1. Zn₅Ni₅La₂ in Pmmm: r2SCAN mean Bader basin volume (La) 21.1 Å³, mean Bader basin volume (Ni) 14.4 Å³, mean Bader basin volume (Zn) 14.9 Å³
2. VTaGe in P4/nmm: r2SCAN mean Bader basin volume (Ta) 15.8 Å³, mean Bader basin volume (V) 11.2 Å³, mean Bader basin volume (Ge) 18.4 Å³
3. CdCaGe in P6̄2m: r2SCAN mean Bader basin volume (Ca) 14.5 Å³, mean Bader basin volume (Cd) 23.8 Å³, mean Bader basin volume (Ge) 30.6 Å³
4. IrPb₂F₈ in C2/m: r2SCAN mean Bader basin volume (Pb) 21.1 Å³, mean Bader basin volume (Ir) 12.3 Å³, mean Bader basin volume (F) 15.3 Å³
5. TiMnNiGa in F-43m: r2SCAN mean Bader basin volume (Ti) 10.2 Å³, mean Bader basin volume (Mn) 13.4 Å³, mean Bader basin volume (Ni) 14.6 Å³, mean Bader basin volume (Ga) 15.0 Å³
6. TiTlNaF₆ in P312: r2SCAN mean Bader basin volume (Na) 8.3 Å³, mean Bader basin volume (Tl) 32.3 Å³, mean Bader basin volume (Ti) 6.5 Å³, mean Bader basin volume (F) 17.1 Å³
7. Heusler AlTiCo₂ in Fm3̄m: r2SCAN mean Bader basin volume (Co) 16.8 Å³, mean Bader basin volume (Ti) 9.2 Å³, mean Bader basin volume (Al) 6.4 Å³
8. hexagonal Pt₂Si: r2SCAN mean Bader basin volume (Pt) 17.7 Å³, mean Bader basin volume (Si) 8.4 Å³
9. Cr₂Hf₂Si₂C in C2/m: r2SCAN mean Bader basin volume (Hf) 13.4 Å³, mean Bader basin volume (Cr) 11.1 Å³, mean Bader basin volume (Si) 18.3 Å³, mean Bader basin volume (C) 12.5 Å³
10. MnAgTe₂ in Ibam: r²SCAN+rVV10 mean Bader basin volume (Ag) 21.7 Å³, mean Bader basin volume (Mn) 14.3 Å³, mean Bader basin volume (Te) 37.0 Å³
11. Ca₂As in Fm3̄m: r²SCAN+rVV10 mean Bader basin volume (Ca) 16.5 Å³, mean Bader basin volume (As) 50.8 Å³
12. SnRhBa in P4/nmm: r2SCAN mean Bader basin volume (Ba) 33.1 Å³, mean Bader basin volume (Rh) 22.1 Å³, mean Bader basin volume (Sn) 32.2 Å³
13. Pt₁₂NiCr₃ in P4/mmm: r2SCAN mean Bader basin volume (Cr) 9.4 Å³, mean Bader basin volume (Ni) 10.0 Å³, mean Bader basin volume (Pt) 16.4 Å³
14. RhCo₃Zr₄ in Pm: r2SCAN mean Bader basin volume (Zr) 14.4 Å³, mean Bader basin volume (Co) 18.0 Å³, mean Bader basin volume (Rh) 22.1 Å³
15. CoVGe in Pnma: r2SCAN mean Bader basin volume (V) 10.6 Å³, mean Bader basin volume (Co) 12.5 Å³, mean Bader basin volume (Ge) 15.8 Å³
16. RuLa₄Si in C2/c: r2SCAN mean Bader basin volume (La) 28.8 Å³, mean Bader basin volume (Ru) 26.1 Å³, mean Bader basin volume (Si) 35.0 Å³